Computed values

| crystal | symmetry | experiment | theory | calculated volume deformation potential of the minimum direct band gap [eV] | bulk modulus B [GPa] |
|---|---|---|---|---|---|
| Na4 O4 Sn1 | P-1, triclinic | - | DFT-r2SCAN | -1.28 | 53.6 |
| Bi1 Cu1 O6 Sr2 | C2/m, monoclinic | - | DFT-r2SCAN | 1.49 | 92.8 |
| LaNbO4 | I41/a | LaNbO4 (C2/c): bulk modulus = 111 GPa | DFT-r2SCAN | -0.82 | 117 |